DFT results

Q: What does r²SCAN give for SnTe3 (P4/nmm)?
A: The shear modulus is 10 GPa and the Young's modulus is 27 GPa.

Q: What does r²SCAN give for Lu3Ni6Si2 (Im-3m)?
A: The shear modulus is 83.1 GPa, the Young's modulus is 208 GPa, the Poisson ratio is 0.25, the density is 9.78 g/cm³, the hydrostatic bulk modulus is 140 GPa and the universal anisotropy index is 0.25.

Task: estimate the r²SCAN result for NbFeRhPt (Pmmm).
Answer: shear modulus 124 GPa, Young's modulus 316 GPa, Poisson ratio 0.27, density 12.8 g/cm³, hydrostatic bulk modulus 231 GPa and universal anisotropy index 0.55

In the lab, AgGaS2 (I-42d) shows a shear modulus of 19 GPa and a Young's modulus of 52 GPa.
Q: What does r²SCAN give for AgGaS2 (R-3m)?
A: The shear modulus is 25 GPa and the Young's modulus is 68 GPa.

Q: What does r²SCAN give for SrLa2Au3 (Cmmm)?
A: The shear modulus is 20.5 GPa, the Young's modulus is 55.3 GPa, the Poisson ratio is 0.35, the density is 9.78 g/cm³, the hydrostatic bulk modulus is 60.6 GPa and the universal anisotropy index is 0.11.

Q: What does r²SCAN give for La2Ni3PtSi4 (P-4m2)?
A: The shear modulus is 62.2 GPa, the Young's modulus is 161 GPa, the Poisson ratio is 0.30, the density is 7.64 g/cm³, the hydrostatic bulk modulus is 133 GPa and the universal anisotropy index is 1.4.

Q: What does r²SCAN give for NbCrMnGa (F-43m)?
A: The shear modulus is 100 GPa, the Young's modulus is 253 GPa, the Poisson ratio is 0.26, the density is 8.11 g/cm³, the hydrostatic bulk modulus is 176 GPa and the universal anisotropy index is 0.26.

Q: What does r²SCAN give for Y3ScAl4 (P4/mmm)?
A: The shear modulus is 41.4 GPa, the Young's modulus is 104 GPa, the Poisson ratio is 0.25, the density is 3.90 g/cm³, the hydrostatic bulk modulus is 69.1 GPa and the universal anisotropy index is 3.3.

Task: estimate the r²SCAN result for HfCuGeAs (P4/nmm).
Answer: shear modulus 75 GPa and Young's modulus 188 GPa

Task: estimate the r2SCAN+U result for Fe3BO6 (Pnma).
Answer: shear modulus 94.1 GPa, Young's modulus 244 GPa, Poisson ratio 0.29, density 4.74 g/cm³, hydrostatic bulk modulus 197 GPa and universal anisotropy index 0.04

Task: estimate the r2SCAN+rVV10 result for Ag2In2Te3S (C2).
Answer: shear modulus 14 GPa and Young's modulus 37 GPa

Task: estimate the r2SCAN+U result for Ca8Fe5Al3O20 (Pm).
Answer: shear modulus 71 GPa and Young's modulus 181 GPa

Task: estimate the r²SCAN result for Ba2Ag2ZnO2Se2 (I4/mmm).
Answer: shear modulus 34.5 GPa, Young's modulus 88.7 GPa, Poisson ratio 0.28, density 6.84 g/cm³, hydrostatic bulk modulus 65.5 GPa and universal anisotropy index 0.62

Q: What does r2SCAN+rVV10 give for Cs3Rb5H8 (R-3m)?
A: The shear modulus is 8.1 GPa, the Young's modulus is 19.7 GPa, the Poisson ratio is 0.22, the density is 3.08 g/cm³, the hydrostatic bulk modulus is 11.9 GPa and the universal anisotropy index is 0.94.

Q: What does r²SCAN give for Sc2ZrInB (P4/mmm)?
A: The shear modulus is 77.4 GPa, the Young's modulus is 182 GPa, the Poisson ratio is 0.18, the density is 5.04 g/cm³, the hydrostatic bulk modulus is 94.5 GPa and the universal anisotropy index is 0.09.

Task: estimate the r2SCAN+rVV10 result for Cd4Te3Se (P-43m).
Answer: shear modulus 14 GPa and Young's modulus 37 GPa